According to PBE+U, Pt₈PrEuC₂ (P6/mmm) has a unit cell volume of 201.0 Å³, a number of atoms in the cell of 12 and a volume per atom of 16.75 Å³.
At the DFT (PBE) level, PtV (Pm3̄m) shows a unit cell volume of 30.50 Å³ and a number of formula units Z of 1.
According to mBEEF, Au₂Sr₂AsPO₈ (Amm2) has a unit cell volume (Z = 2) of 422.5 Å³.
According to r2SCAN meta-GGA, Fe₃HfSi₂ (C2/m) has a unit cell volume of 485.6 Å³, a number of formula units Z of 6 and a volume per atom of 13.49 Å³.
At the HSE12s level, antifluorite Mg₂Si shows a unit cell volume of 253.2 Å³ and a number of formula units Z of 4.
According to PET-OMat-S (machine-learned potential), Ag₅Co (Cmmm) (remark: not the ground state) has a unit cell volume (Z = 2) of 202.0 Å³.
At the DFT (PBEsol) level, Co₂Cr₂VTa₃ (I4mm) shows a unit cell volume (16 atoms) of 215.9 Å³.
At the r2SCAN meta-GGA level, Mg2ScCu (F-43m) shows a unit cell volume of 296.6 Å³ and a number of formula units Z of 4.
At the r2SCAN+D3(BJ) level, C₇H₇BrN₂O (P1̄) shows a unit cell volume (Z = 2) of 374.6 Å³.
According to rVV10, NiI₂ (C2/m) has a unit cell volume (6 atoms) of 177.8 Å³.
According to PET-OMAD-S (machine-learned potential), Mg₂Sr₂SiGe (Pmc2₁) has a unit cell volume (12 atoms) of 298.7 Å³.
According to B3LYP, orthorhombic GeS (Pnma) has a unit cell volume of 219.8 Å³, a number of atoms in the cell of 8 and a volume per atom of 27.48 Å³.